C2/m Hf2Te(100) on Pnma NiGe(001) | r2SCAN+rVV10 | W_sep 2.09 J/m2 | minimum interfacial distance 2.63 angstrom | CPD -0.44 eV
zinc-blende BeTe (110)/tetragonal AgInS2 (110) | r2SCAN+rVV10 | W_sep 1.27 J/m2 | minimum distance across the interface 2.05 angstrom | interface dipole energy -0.07 eV
P-3m1 Ba3MgNb2O9(0001) on Pna21 CdP2(110) | r2SCAN+rVV10 | W_sep 0.969 J/m2 | minimum interfacial distance 2.16 angstrom | interface dipole potential -2.09 eV
Pnma GeSe(100) on F-43m ScPdSb(110) | r2SCAN+rVV10 | W_sep 0.90 J/m2 | minimum interfacial distance 2.49 angstrom | interface dipole potential -0.11 eV
Cu (001) coating on SiO2 (110) (rutile structure) | r2SCAN+rVV10 (remark: this method failed a lab check: a work of adhesion's change between two substrates) | W_sep 1.07 J/m2 | work of adhesion (capped at twice the metal surface energy) 1.07 J/m2 | Young contact angle θY 118 degrees; vs experiment: Cu on SiO2: work of adhesion 0.474 J/m² (1423 K, liquid metal, in high vacuum, sessile drop)
tetragonal CoPt (001)/tetragonal YSi2 (103) | r2SCAN+rVV10 | W_sep 4.07 J/m2 | minimum interfacial distance 2.35 angstrom | CPD 0.959 eV
cubic LaSe (100)/β′-TaRu (101) | r2SCAN+rVV10 | W_sep 1.96 J/m2 | minimum interfacial distance 2.74 angstrom | CPD -2.41 eV
Pnma SrRuO3(010) on Pm-3m Pd3Sn(100) | r2SCAN+rVV10 | W_sep 2.38 J/m2 | minimum interfacial distance 2.13 angstrom | CPD -0.122 eV
bcc Li (110)/γ′-Cu3Al (001), lattice match 4 | r2SCAN+rVV10 | W_sep 1.97 J/m2 | minimum interfacial distance 2.37 angstrom | CPD -1.61 eV
C15 YNi2 (100)/anti-ThCr2Si2-type Gd2BiO2 (001) | r2SCAN+rVV10 | W_sep 2.33 J/m2 | minimum interfacial distance 2.43 angstrom | CPD -0.747 eV
bcc Li (111)/tetragonal Ni3P (110) | r2SCAN+rVV10 | W_sep 2.22 J/m2 | minimum interfacial distance 2.38 angstrom | CPD -2.01 eV
cubic InSb (111)A/rhombohedral Al2O3 (0001) | r2SCAN+rVV10 | W_sep 0.901 J/m2 | minimum interfacial distance 2.39 angstrom
cubic SiGe (110)/tetragonal ZnGeAs2 (110) | r2SCAN+rVV10 | W_sep 2.30 J/m2 | minimum distance across the interface 2.36 angstrom | interface dipole energy 0.23 eV
rhombohedral MoS2 (0001)/tetragonal AlGaAs2 (112) [zincblende (110)] | r2SCAN+rVV10 | W_sep 0.25 J/m2 | minimum interfacial distance 3.41 angstrom | interface dipole potential 0.13 eV
C15 PrMg2 (100)/cubic TaN (100) | r2SCAN+rVV10 | W_sep 2.11 J/m2 | minimum interfacial distance 2.30 angstrom | CPD 0.00438 eV
bcc W (110)/cubic Pd16S7 (110) | r2SCAN+rVV10 | W_sep 4.28 J/m2 | minimum interfacial distance 2.47 angstrom | CPD 0.18 eV